Computed values

Task: estimate the r²SCAN result for ordered Sr0.25Ca0.75S (Cmmm).
Answer: NN Ca–S separation 2.84 Å and NN Sr–S separation 2.95 Å